Computed values

Formula & Space group & Theory & Remark & Result \\
\hline
bunsenite (NiO) & - & PBE+U & not the ground state & unit-cell volume (Z = 4) 76.71 Å³ \\
Zn2As2O7 & C2/m & DFT (r2SCAN) & - & unit-cell volume 262.8 Å³; number of formula units Z 2; volume per atom 11.94 Å³ \\
Ag$_5$Zn$_2$ & I4/mmm, tetragonal & DFT-PBEsol & - & cell volume (14 atoms) 221.8 Å³ \\
Mg$_2$Cd$_2$Zn$_2$Se$_3$S$_3$ & P1, triclinic & HISS & - & volume of the unit cell 287.2 Å³; number of formula units Z 1 \\